Computed values

At the DFT-HSE06 level, Li3Ag2Cu in Amm2 (-3% biaxial strain in the (001) plane) shows a calculated band gap of 0.0 eV.
At the DFT-r2SCAN level, TiNbRu$_{6}$ in P4/mmm shows a resistivity from phonons at 300 K (in the basal plane) of 22.75 μΩ cm, a resistivity from phonons at 300 K (along c) of 26.99 μΩ cm, an electron-phonon coupling constant λ of 1.178 and an electrons' mean free path at 300 K of 2.787 nm.
At the DFT-PBEsol level, ordered Ta$_{0.5}$Nb$_{0.5}$N in P$\bar{6}$ shows a lowest optical phonon at the zone centre (negative if imaginary) of 166.3 cm⁻¹, a resistivity from phonons at 300 K (in the basal plane) of 16.79 μΩ cm, a resistivity from phonons at 300 K (along c) of 15.52 μΩ cm, an electron-phonon coupling constant λ of 0.132 and an electrons' mean free path at 300 K of 25.41 nm.
At the r2SCAN + SOC level, Tl2CdGeTe4 in I-42m (remark: The undoped crystal's own electrons and holes change the coefficient by 10 μV/K or more up to 10¹⁹ per cm³ at 600 K and up to 10¹⁹ at 900 K, and the second set's often at heavier doping and lower temperature too. Those values, of which some even have their sign reversed, hang on the gap, and on giving electrons and holes the same relaxation time. r2SCAN usually makes a gap too narrow. HSE06 gives these bands a gap of 0.59 eV) shows a undoped Seebeck coefficient (a, 300 K) of -102 μV/K, a undoped Seebeck coefficient (a, 600 K) of -63 μV/K, a undoped Seebeck coefficient (a, 900 K) of -68 μV/K, a undoped Seebeck coefficient (c, 300 K) of -719 μV/K, a undoped Seebeck coefficient (c, 600 K) of -398 μV/K and a undoped Seebeck coefficient (c, 900 K) of -266 μV/K.
According to r2SCAN+U, K2BiCu3F12 in C2/m has an energy above hull of 32 meV/atom, a density of 4.54 g/cm³ and a formation energy with spin-orbit coupling of -2.240 eV/atom.
According to DFT-PBEsol, Hf2MnRh in P4/mmm (+0.8% uniaxial strain along [110]) has a lowest optical phonon at the zone centre (negative if imaginary) of 81.44 cm⁻¹.
According to DFT-HSE06, Li$_{3}$Cr$_{3}$TiO$_{8}$ in R$\bar{3}$m has a calculated least direct gap of 4.16 eV.
At the r2SCAN + SOC level, SrCuScSe$_{3}$ in P2$_{1}$/m (remark: The undoped crystal's own electrons and holes change the coefficient by 10 μV/K or more up to 10¹⁸ per cm³ at 600 K and up to 10¹⁹ at 900 K, and the second set's often at heavier doping and lower temperature too. Those values, of which some even have their sign reversed, hang on the gap, and on giving electrons and holes the same relaxation time. r2SCAN usually makes a gap too narrow. HSE06 gives these bands a gap of 1.27 eV) shows a undoped Seebeck coefficient (300 K) of -233 μV/K, a undoped Seebeck coefficient (600 K) of -153 μV/K and a undoped Seebeck coefficient (900 K) of -121 μV/K.